[r²SCAN+rVV10] Fm-3m TiN(100) on Pna21 BiInO3(110): shortest film–substrate distance = 1.70 angstrom, interfacial dipole energy = -1.52 eV
[r²SCAN+rVV10] hexagonal boron phosphide (BP) [#186], temperature: 300: c-axis lattice thermal conductivity at 300 K from the Boltzmann transport equation with r2SCAN = 310.52 W/m·K [lab value: BP (zincblende, F-43m): thermal conductivity = 460 W/(m K)]
[DFT (r2SCAN)] trigonal Rh2Au3Zn4 [#164]: interband imaginary permittivity ε″ at 0.5 eV = 31, interband imaginary permittivity ε″ at 0.75 eV = 49, interband imaginary permittivity ε″ at 1 eV = 25, interband imaginary permittivity ε″ at 1.25 eV = 27, interband imaginary permittivity ε″ at 1.5 eV = 23, interband imaginary permittivity ε″ at 2 eV = 13
[r²SCAN+rVV10] TeSeBr [Cmcm]: EF-referenced center of mass of the occupied Br 4p partial DOS = -2.73 eV
[DFT (r2SCAN)] monoclinic ScIrGa2 [#11]: width of the hyperbolic region = 0.00 eV, ⟨ε2^inter⟩ (800–2500 nm) = 29
[DFT (PBEsol)] monoclinic TiP4 [#15]: mean atomic volume = 16.6 A^3/atom
[r²SCAN+U] monoclinic Cs2NaCrO4 [#4]: μ_0M_s = 0.076 T
[DFT (r2SCAN)] monoclinic Ca3Zn2O5 [#11]: total magnetic moment per atom = 0.00 Bohr magnetons per atom
[r²SCAN with HSE06 band edges] cubic Ga3AlP4 [#215], Ga vacancy (V_Ga): number of unpaired electrons (q = +3) = 0.00, number of unpaired electrons (q = +1) = 0.00, number of unpaired electrons (q = -1) = 2, number of unpaired electrons (q = -2) = 1, number of unpaired electrons (q = -3) = 0.00
[r²SCAN+U] Cu3Al2W2O12 [Pn-3]: total magnetic moment per atom = 0.00 Bohr magnetons per atom
[r²SCAN+rVV10] tetragonal BaMnSbF [#129], (102) facet, terminated by MnF over Sb: surface energy σ = 0.65 J/m^2
[r²SCAN+D3(BJ)-ATM] Na2ZrCl6 [R-3], sheet, 1 layer: surface ionisation energy = 8.56 eV
[DFT (r2SCAN)] EuBe2(BO3)2 [Fddd]: E_above_hull = 39 meV atom⁻¹, cohesive energy (E_coh) = 6.46 eV per atom, density = 4.27 g cm⁻³
[DFT (r2SCAN)] monoclinic Sc3Pd2Ge4 [#12] (remark: metallic, and in good metals electrons carry most of the heat): K/μ = 2.19, longitudinal wave speed cL = 5.21 km s⁻¹, transverse speed of sound = 2.78 km s⁻¹, average elastic wave velocity vm = 3.10 km s⁻¹, Debye temperature = 353 K, glass limit of κ_lat = 0.88 W/m·K
[r²SCAN+rVV10] monoclinic RbLiPbCl4 [#11]: computed minimum vertical band gap in the presence of SOC = 3.79 eV
[r²SCAN and r²SCAN+rVV10] tetragonal Mg2HgZn2Se5 [#119] (remark: signs depend on the cell's orientation): electronic part of the linear electro-optic coefficient r51 = 2.87 pm/V, electronic part of the linear electro-optic coefficient r13 = 2.68 pm/V
[DFT (r2SCAN)] tetragonal Ta2Fe6B [#139]: mean atomic volume = 11.9 A^3/atom
[DFT (r2SCAN)] trigonal Al2C [#164]: ρλ product along [001] = 16.98 10⁻¹⁶ Ω m²
[optB86b-vdW] In3O4F [P-3]: energy barrier for interlayer sliding = 3.51 meV/Å^2, barrier height for layer gliding (at the higher-barrier gap where there are two) = 3.51 meV/Å^2
[HSE06+D3] diaspore (AlO(OH)) [Pnma]: elastic stiffness c33 = 285 GPa, elastic stiffness c44 = 102 GPa, elastic stiffness c66 = 138 GPa
[r²SCAN+rVV10 with HSE06 band edges] Cu3Au(111) on wurtzite-structured BeO(11−20): Schottky barrier height for electrons = 5.20 eV
[r²SCAN-L] MgCrMoO6 [Cm]: density of states within about 0.2 eV of the Fermi energy = 0.293 states/eV per atom, spin polarisation of the electronic states near the Fermi level = 99.97 %, largest atomic spin magnetic moment = 1.536 Bohr magnetons
[r²SCAN+U] columbite-(Mn) (manganese niobate), at 600 K: lattice thermal conductivity = 3.0 W/m·K, κ_lat without phonon-isotope scattering = 3.0 W/m·K, lattice thermal conductivity at a crystallite size of 100 nm = 2.6 W/m·K, phononic thermal diffusivity = 0.92 mm²/s, constant-volume heat capacity = 3.24 MJ/(m³ K), anharmonic phonon line width in % of frequency (heat-capacity-weighted average) = 4.3
[DFT (r2SCAN)] monoclinic K3MoO3(PO4) [#12], at 300 K: median mean free path of heat-carrying phonons = 5.5 nm, median heat-carrier speed = 2.3 km s⁻¹, median lifetime of heat-carrying phonons = 2.3 ps
[DFT (r2SCAN)] L12 NiPt3 [Pm-3m]: cohesive energy (E_coh) = 5.51 eV per atom, density = 18.73 g cm⁻³, formation energy with SOC = -0.078 eV per atom
[DFT (r2SCAN)] KSbF6 [P42/mcm]: E_above_hull = 0.0 meV atom⁻¹, cohesive energy (E_coh) = 3.86 eV per atom, density = 3.44 g cm⁻³, formation energy with SOC = -2.767 eV per atom [lab value: KSbF6 (cubic, Ia-3): density = 3.457 g/cm³]
[DFT (r2SCAN)] hexagonal BaLa2Si6 [#191] (remark: metallic, and in good metals electrons carry most of the heat): K/μ = 2.77, longitudinal wave speed cL = 4.70 km s⁻¹, transverse speed of sound = 2.32 km s⁻¹, average elastic wave velocity vm = 2.60 km s⁻¹, Debye temperature = 273 K, glass limit of κ_lat = 0.65 W/m·K
[r²SCAN+rVV10] tetragonal Ag2MgSbSe4 [#82]: μ_0M_s = 0.029 T, spin polarization P at the Fermi energy = 20 %
[r²SCAN+rVV10] trigonal Sc2CF2 [#164], at 300 K: third-order force as a percentage of the second-order force for classical thermal displacements = 15, % of heat-carrying phonon scattering from 4ph processes = 5, tunnelling contribution as a percentage of thermal conductivity = 3
[DFT (r2SCAN)] tetragonal Sr5B4TeO14 [#128] (remark: without LO-TO splitting): maximum zone-center phonon frequency (no LO-TO splitting) = 1481 cm⁻¹
[hybrid DFT (HSE06)] Zr3VC4 [Cmmm]: Debye temperature from elastic constants = 778.9 K
[r²SCAN with spin–orbit coupling] trigonal MgZnPbAs2 [#156]: SOC-corrected r2SCAN band gap = 0.00 eV